Calculated properties

[r²SCAN+U] hexagonal SrCo6O11 (space group P63/mmc): mean linear thermal expansion at 300 K = 7.7 ppm/K, mean linear thermal expansion from 300 to 1000 K = 9.6 ppm/K, fully quasi harmonic thermal expansion at 300 K = 8.0 ppm/K, mean Gruneisen parameter at 300 K = 1.41, thermal pressure at 300 K = 4.3 MPa/K, zero point swelling = 0.91 % of volume
[DFT (PBEsol)] orthorhombic Sc3AlAsS3 (space group Immm): bulk modulus = 92 GPa
[r²SCAN+rVV10] monoclinic C6H16Cl6HfN2S2 (space group P21/c): quadrupole coupling size (Hf) = 205 MHz, highest NQR line (Hf) = 41.2 MHz, field gradient Vzz (S) = 17.9 ×10²¹ V/m², field gradient's asymmetry (S) = 0.86, quadrupole coupling size (S) = 30.1 MHz, highest NQR line (S) = 16.8 MHz
[vdW-DF-cx] tetragonal CsAuBr3 perovskite (space group I4/mmm): formation energy = -0.91 eV/atom
[DFT (r2SCAN)] B32 LiAl: density = 1.77 g/cm³, energy above competing phases = -16 meV/atom, cohesive energy = 2.78 eV/atom, states at Fermi level = 0.16 per eV per atom [experiment: density 1.725 g/cm³ (δ, cubic)]
[r²SCAN+rVV10] rhombohedral Sb (space group R-3m): thermal pressure at 300 K (a) = 1.4 MPa/K, thermal pressure at 300 K (b) = 1.4 MPa/K, thermal pressure at 300 K (c) = 1.2 MPa/K
[hybrid DFT (HSE06)] orthorhombic ZnGeN2 (space group Pna21): theoretical band gap = 3.21 eV [experiment: band gap 3.2 eV]
[r²SCAN shifted to the HSE06 gap + spin-orbit coupling] tetragonal NaPb2AcSe4 (space group I4/mmm): refractive index at 589 nm (across c) = 3.96, refractive index at 589 nm (along c) = 4.05
[DFT (r2SCAN)] hexagonal K3Bi (space group P63/mmc), (0001) surface, 10.9 Å film: surface energy = 0.20 J/m2
[r²SCAN+rVV10 shifted to the HSE06 gap] monoclinic V2MoO8 (space group Cm): refractive index at long wavelengths = 2.36, electronic permittivity = 5.57, refractive index at 589 nm = 2.52, birefringence at long wavelengths = 0.156, birefringence at 589 nm = 0.251, onset of direct absorption at 1 per μm = 2.81 eV
[DFT (r2SCAN)] tetragonal Nb5Si3 (space group I4/mcm), at 300 K: frequency below which heat is carried in 100 nm grains (50%) = 112 cm-1, frequency below which heat is carried in 100 nm grains (90%) = 192 cm-1
[HISS] monoclinic HfNbNiSi2 (space group C2/m): density of states within about 0.4 eV of the Fermi level = 0.335 states/eV per atom